Simulation summary

Within DFT-r2SCAN, AlCu2GaS2Se2 (#5) (remark: signs depend on the cell's orientation) is found to have a linear electrooptic coefficient r43 (ionic term) of 0.67 pm/V, a linear electrooptic coefficient r32 (ionic term) of 0.60 pm/V, a linear electrooptic coefficient r61 (ionic term) of -0.77 pm/V, a linear electrooptic coefficient r12 (ionic term) of -0.71 pm/V, a linear electrooptic coefficient r22 (ionic term) of -0.03 pm/V and a linear electrooptic coefficient r41 (ionic term) of -0.03 pm/V.

La2O6Te (#19) was studied in DFT-r2SCAN (remark: signs depend on the cell's orientation), where its linear electrooptic coefficient r63 (ionic term) equals 0.89 pm/V, its linear electrooptic coefficient r52 (ionic term) equals 0.07 pm/V and its linear electrooptic coefficient r41 (ionic term) equals -0.02 pm/V.

Within DFT-r2SCAN, Pb3GeO5 (P21) (remark: signs depend on the cell's orientation) is found to have a linear electrooptic coefficient r61 (ionic term) of 1.08 pm/V, a linear electrooptic coefficient r63 (ionic term) of 1.07 pm/V, a linear electrooptic coefficient r32 (ionic term) of -0.74 pm/V, a linear electrooptic coefficient r43 (ionic term) of -0.59 pm/V, a linear electrooptic coefficient r22 (ionic term) of -0.88 pm/V and a linear electrooptic coefficient r52 (ionic term) of -0.29 pm/V.

Sr4SnS5 (I4) was studied in r2SCAN and r2SCAN+rVV10 (remark: signs depend on the cell's orientation), where its linear electrooptic coefficient r33 (ionic term) equals -9.68 pm/V, its linear electrooptic coefficient r51 (ionic term) equals -1.67 pm/V, its linear electrooptic coefficient r13 (ionic term) equals -0.43 pm/V and its linear electrooptic coefficient r41 (ionic term) equals 0.43 pm/V.

AgAuF6 (#149) was studied in DFT-r2SCAN (remark: signs depend on the cell's orientation), where its linear electrooptic coefficient r22 (ionic term) equals 6.02 pm/V and its linear electrooptic coefficient r41 (ionic term) equals 0.71 pm/V.

Within DFT-r2SCAN, HgMgS2 (#160) (remark: signs depend on the cell's orientation) is found to have a linear electrooptic coefficient r22 (ionic term) of -4.95 pm/V, a linear electrooptic coefficient r51 (ionic term) of -3.14 pm/V, a linear electrooptic coefficient r33 (ionic term) of 0.33 pm/V and a linear electrooptic coefficient r13 (ionic term) of -2.69 pm/V.

Ca4Hf4O11 (Pm) was studied in DFT-r2SCAN (remark: signs depend on the cell's orientation), where its linear electrooptic coefficient r31 (ionic term) equals 5.37 pm/V, its linear electrooptic coefficient r53 (ionic term) equals 3.91 pm/V, its linear electrooptic coefficient r11 (ionic term) equals 4.53 pm/V, its linear electrooptic coefficient r51 (ionic term) equals -3.41 pm/V, its linear electrooptic coefficient r13 (ionic term) equals -2.92 pm/V and its linear electrooptic coefficient r42 (ionic term) equals -2.02 pm/V.

Within r2SCAN and r2SCAN+rVV10, BiNSr4Te (#107) (remark: signs depend on the cell's orientation) is found to have a linear electrooptic coefficient r13 (ionic term) of 3.88 pm/V, a linear electrooptic coefficient r33 (ionic term) of 1.66 pm/V and a linear electrooptic coefficient r51 (ionic term) of 1.42 pm/V.

Within DFT-r2SCAN, MgIn2O4 (P4122) (remark: signs depend on the cell's orientation) is found to have a linear electrooptic coefficient r41 (ionic term) of 0.02 pm/V.

BiIn3O8Sr2 (#160) was studied in DFT-r2SCAN (remark: signs depend on the cell's orientation), where its linear electrooptic coefficient r33 (ionic term) equals -4.62 pm/V, its linear electrooptic coefficient r13 (ionic term) equals -1.44 pm/V, its linear electrooptic coefficient r22 (ionic term) equals -0.75 pm/V and its linear electrooptic coefficient r51 (ionic term) equals -0.56 pm/V.

Al6Ca4O12Te (#217) was studied in DFT-r2SCAN (remark: signs depend on the cell's orientation), where its linear electrooptic coefficient r41 (ionic term) equals -0.18 pm/V.

AlCdCuTe3 (#8) was studied in r2SCAN and r2SCAN+rVV10 (remark: signs depend on the cell's orientation), where its linear electrooptic coefficient r11 (ionic term) equals -0.19 pm/V, its linear electrooptic coefficient r33 (ionic term) equals 0.22 pm/V, its linear electrooptic coefficient r31 (ionic term) equals 0.57 pm/V, its linear electrooptic coefficient r53 (ionic term) equals 0.38 pm/V, its linear electrooptic coefficient r21 (ionic term) equals 0.13 pm/V and its linear electrooptic coefficient r42 (ionic term) equals -0.51 pm/V.

Within DFT-r2SCAN, brownmillerite Ba2In2O5 (remark: signs depend on the cell's orientation) is found to have a linear electrooptic coefficient r33 (ionic term) of -2.75 pm/V, a linear electrooptic coefficient r13 (ionic term) of 1.90 pm/V, a linear electrooptic coefficient r51 (ionic term) of 0.88 pm/V, a linear electrooptic coefficient r23 (ionic term) of 0.61 pm/V and a linear electrooptic coefficient r42 (ionic term) of 0.36 pm/V.

Ga2O5Zn2 (#160) was studied in DFT-r2SCAN (remark: signs depend on the cell's orientation), where its linear electrooptic coefficient r33 (ionic term) equals 0.08 pm/V, its linear electrooptic coefficient r22 (ionic term) equals -0.24 pm/V, its linear electrooptic coefficient r13 (ionic term) equals -0.04 pm/V and its linear electrooptic coefficient r51 (ionic term) equals -0.01 pm/V.

Within r2SCAN and r2SCAN+rVV10, CdSe4Zn3 (#38) (remark: signs depend on the cell's orientation) is found to have a linear electrooptic coefficient r42 (ionic term) of -0.36 pm/V, a linear electrooptic coefficient r23 (ionic term) of -0.35 pm/V, a linear electrooptic coefficient r51 (ionic term) of 0.48 pm/V, a linear electrooptic coefficient r13 (ionic term) of 0.28 pm/V and a linear electrooptic coefficient r33 (ionic term) of 0.00 pm/V.

HfS6Zr (#6) was studied in r2SCAN and r2SCAN+rVV10 (remark: signs depend on the cell's orientation), where its linear electrooptic coefficient r33 (ionic term) equals 0.21 pm/V, its linear electrooptic coefficient r42 (ionic term) equals -0.33 pm/V, its linear electrooptic coefficient r13 (ionic term) equals -0.05 pm/V, its linear electrooptic coefficient r31 (ionic term) equals 0.00 pm/V, its linear electrooptic coefficient r53 (ionic term) equals -0.01 pm/V and its linear electrooptic coefficient r11 (ionic term) equals 0.03 pm/V.

Within r2SCAN and r2SCAN+rVV10, CuInSe2 (I-42m) (remark: signs depend on the cell's orientation) is found to have a linear electrooptic coefficient r41 (ionic term) of 2.33 pm/V and a linear electrooptic coefficient r63 (ionic term) of 0.44 pm/V.

Within DFT-r2SCAN, Zn4BeS5 (I-4m2) (remark: signs depend on the cell's orientation) is found to have a linear electrooptic coefficient r51 (ionic term) of 0.29 pm/V and a linear electrooptic coefficient r13 (ionic term) of 0.16 pm/V.

Cu3Se3TaTe (#160) was studied in DFT-r2SCAN (remark: signs depend on the cell's orientation), where its linear electrooptic coefficient r33 (ionic term) equals 0.09 pm/V, its linear electrooptic coefficient r13 (ionic term) equals -0.09 pm/V, its linear electrooptic coefficient r51 (ionic term) equals -0.28 pm/V and its linear electrooptic coefficient r22 (ionic term) equals -0.07 pm/V.

Ba4BiPO (I4mm) was studied in r2SCAN and r2SCAN+rVV10 (remark: signs depend on the cell's orientation), where its linear electrooptic coefficient r33 (ionic term) equals -2.48 pm/V, its linear electrooptic coefficient r51 (ionic term) equals 3.69 pm/V and its linear electrooptic coefficient r13 (ionic term) equals 2.75 pm/V.

Within DFT-r2SCAN, BaO3Pt (#186) (remark: signs depend on the cell's orientation) is found to have a linear electrooptic coefficient r33 (ionic term) of 0.75 pm/V, a linear electrooptic coefficient r13 (ionic term) of 0.64 pm/V and a linear electrooptic coefficient r51 (ionic term) of 0.41 pm/V.

C12H22CaO14 (#5) was studied in r2SCAN and r2SCAN+rVV10 (remark: signs depend on the cell's orientation), where its linear electrooptic coefficient r22 (ionic term) equals 0.85 pm/V, its linear electrooptic coefficient r43 (ionic term) equals 0.30 pm/V, its linear electrooptic coefficient r61 (ionic term) equals -0.34 pm/V, its linear electrooptic coefficient r52 (ionic term) equals -0.16 pm/V, its linear electrooptic coefficient r32 (ionic term) equals 0.08 pm/V and its linear electrooptic coefficient r41 (ionic term) equals 0.10 pm/V.